First-principles data

* CaCoF4 [I4_1/a, No. 88]: r²SCAN+U (remark: without LO-TO splitting) highest zone-center phonon frequency 458 cm⁻¹
* SrCuF6 [R-3m, No. 166]: r2SCAN formation energy -2.4 eV per atom
* YScCo2Ge2 [P-3m1]: r2SCAN mean field temperature 276 K, Curie Weiss temperature 276 K, magnon bandwidth 416 meV
* Ag2InGaSe4 [I-4], interstitial H: r²SCAN+rVV10 with HSE06 band edges (remark: further charges may be stable) transition level above valence band (+1/-1) 1.17 eV, transition level below conduction band (+1/-1) 0.01 eV
* HfMoC [Fmmm, No. 69]: PBEsol formation energy -0.1 eV per atom
* La4Si2O7Se3 [I4_1/amd, No. 141], substitutional magnesium impurity at the lanthanum site (Mg_La), 16h site at (0, 0.01, 0.33): r²SCAN with HSE06 band edges unpaired electrons (charge +1) 0.00, unpaired electrons (charge 0) 1, unpaired electrons (charge -1) 0.00
* NaLi2Sb [Fm-3m, No. 225]: r²SCAN+rVV10 shear modulus 27 GPa, Young's modulus 63 GPa
* Ba2PdH4 [Pnma, No. 62]: r2SCAN mean on site force constant (Ba) 65 N/m, mean on site force constant (Pd) 99 N/m, mean on site force constant (H) 41 N/m
* W3Si4(110) surface [I4/mmm, No. 139], W3Si4-terminated, with W3Si4 beneath: r2SCAN outer atoms move out from slab middle (W) -0.12 Å, outer atoms move out from slab middle (Si) 0.09 Å
* Mg2Pd4GaSn [R-3m, No. 166]: r2SCAN unscreened plasma energy of free electrons 6.37 eV, least unscreened plasma energy over polarisations 5.57 eV, lowest plasmon 14.71 eV, plasmonic quality −ε1/ε2 at 633 nm 2.3, sunlight absorbed by an opaque piece 27 %, daylight through a 10 nm film 66 %
* MgAl3(NO2)F12 [R-3m, No. 166]: r²SCAN+rVV10 volume 13 Å³ per atom
* Ca2Mo3O8 [P-1]: r²SCAN+U bulk modulus 125 GPa
* AlTa2O6 [P42/mnm]: r2SCAN elastic constant (C11) 356 GPa, elastic constant (C12) 222 GPa, elastic constant (C13) 177 GPa, elastic constant (C33) 467 GPa, elastic constant (C44) 134 GPa, elastic constant (C66) 237 GPa
* KBe2P3O10 [C2/c, No. 15]: HSE06 computed least direct gap 7.67 eV, computed band gap with spin-orbit coupling 7.63 eV
* VCoSi/ZnO (10-10) Schottky junction: r2SCAN interface energy 2.07 J/m²
* TiGe2N4 [P2_1/m, No. 11], spin-unpolarized: r2SCAN formation energy -0.6 eV per atom
* Mg2ZrZn6 [P6/mmm]: vdW-DF volume 17 Å³ per atom
* BiHgSbS4 [C2/m, No. 12]: r²SCAN+rVV10 electron mass (at 8° from [101]) 0.25 m_e, electron mass (along b) 0.27 m_e, electron mass (at 7° from [10−1]) 0.75 m_e
* BaLu2O4 [Pnma, No. 62], substitutional zirconium impurity at the lutetium site (Zr_Lu), crystallographic site 4c, frac. coords. [0.08, 0.25, 0.89]: r²SCAN with HSE06 band edges (remark: further charges may be stable) unpaired electrons (charge +1) 0.00, unpaired electrons (charge 0) 1
* amorphous Sb28Ge13Ga6Te53: r²SCAN+rVV10 (remark: a learned potential made the glass; this method failed its lab check; its conductivities tend to be low) Allen-Feldman thermal conductivity (600 K) 0.163 W/(m K)
* Li4Pu3HfS8 [R-3m, No. 166]: r2SCAN magnetisation 0.57 T, spin polarisation at Fermi level 100 %
* Sr2Ca2Bi2Cu3O10 [I4/mmm]: r²SCAN+U states at the Fermi level per eV per atom of its element (Sr 4d) 0.009, states at the Fermi level per eV per atom of its element (Ca 3d) 0.002, states at the Fermi level per eV per atom of its element (Bi 6s) 0.004, states at the Fermi level per eV per atom of its element (Bi 6p) 0.23, states at the Fermi level per eV per atom of its element (Cu 3d) 0.12, states at the Fermi level per eV per atom of its element (O 2p) 0.11
* La2Cu4AuSn3 [P-4m2, No. 115]: r2SCAN states at the Fermi level 0.44 per eV per atom
* C40 chromium disilicide [P6_222, No. 180], substitutional copper impurity at the silicon site (Cu_Si), 1/18 substitution: rev-vdW-DF2 (remark: doubtful: the moment doesn't fit the electron count, so bands are partly filled on this k-mesh) net spin moment of the cell 1.98 μB, largest spin moment on one atom 0.328 μB
* Heusler TiPd2Sn: PBEsol+D3(BJ)-ATM formation energy -0.7 eV per atom
* RbCdYBr3Cl3 [P1, No. 1]: PET-MAD-S 1.6 (machine-learned potential) formation energy -2.0 eV per atom
* Ag2BiIO6 [R3]: r²SCAN+rVV10 formation energy -0.5 eV per atom
* KCd4Sb3 [R-3m, No. 166]: r²SCAN+rVV10 interband ε2 (0.5 eV) 0.77, interband ε2 (0.75 eV) 0.73, interband ε2 (1 eV) 5.0, interband ε2 (1.25 eV) 13, interband ε2 (1.5 eV) 9.9, interband ε2 (2 eV) 7.5
* RaMg2S3(010) surface [Immm, No. 71], thickness t = 13.0 Å: r²SCAN+D4 surface energy 0.6 J/m²
* SrCu4S3 [Cmcm, No. 63]: r2SCAN electron mass (along c) 0.18 m_e, electron mass (along b) 0.42 m_e, electron mass (along a) 0.56 m_e
* URuAsO [P4/nmm]: r2SCAN volume 16 Å³ per atom
* ordered InSb0.25P0.75 [Cm, No. 8]: LDA (remark: doubtful: it includes the strain energy of another functional's geometry) formation energy -0.1 eV per atom